Formula, Space group, Theory, Remark, Result
YbCaS2, "P4/mmm, tetragonal", r²SCAN, -, magnetic moment 0.00 μB per formula unit
Co2Mo, "Fd-3m, cubic", PBEsol, another spin order may be lower, magnetic moment per formula unit 1.54 μB
Zr4Sc2N3, "P42/mnm, tetragonal", r²SCAN, -, total magnetic moment 0.00 μB/formula unit
Os3Te8, "R-3, rhombohedral", r²SCAN, -, total magnetic moment 0.00 μB/formula unit
Al3MnLi3O7, "Cm, monoclinic", r2SCAN+U, -, magnetic moment 0.00 μB/formula unit
ScDyTe2, "R-3m, rhombohedral", PBE, another spin order may be lower, total spin moment per formula unit 4.30 μB
wurtzite CoO, -, r2SCAN+U, -, magnetic moment 0.00 μB/formula unit
CuBe2AsS, P4/nmm, r2SCAN+rVV10, -, magnetic moment per formula unit 0.00 μB
IrB2, "Pmmn, orthorhombic", PBEsol, -, total spin moment per formula unit 0.00 μB
Pd6FeTi, "P4/mmm, tetragonal", r²SCAN, -, magnetic moment 4.61 μB/formula unit
MnCu2AsO6, "P1, triclinic", r2SCAN+U, -, total magnetic moment per formula unit 4.0 μB
Mo2V2S7Se, Pm, PBE+D3(BJ), another spin order may be lower, magnetic moment 1.45 μB/formula unit